| crystal | symmetry | method | birefringence Δn at 589 nm for a photon energy below the direct gap | index of refraction at λ = 589 nm (if hν is below the direct bandgap) |
|---|---|---|---|---|
| orthorhombic bismuth titanate | Aea2, no. 41 | r²SCAN with independent particles and HSE06's gap, at 589 nm | 0.074 | 2.47 |